r2SCAN with HSE06 band edges predicts that a Fe atom occupying a Be lattice site (Fe_Be) in BeSiP2 (I-42d) (in the growth regime where the defect forms most readily) has a formation energy with Fermi level at valence band top (charge +2) of 0.89 eV, a formation energy with Fermi level at valence band top (charge +1) of 0.63 eV, a formation energy with Fermi level at valence band top (charge 0) of 1.09 eV, a formation energy with Fermi level at valence band top (charge -1) of 2.56 eV and a formation energy with Fermi level at valence band top (charge -2) of 5.35 eV.
r2SCAN with HSE06 band edges predicts that a Li atom occupying a Ca lattice site (Li_Ca) in CaGe(BO3)2 (R-3) (in the growth regime where the defect forms most readily) (remark: further charges may be stable) has a formation energy with Fermi level at valence band top (charge +1) of 2.96 eV, a formation energy with Fermi level at valence band top (charge 0) of 2.23 eV and a formation energy with Fermi level at valence band top (charge -1) of 3.89 eV.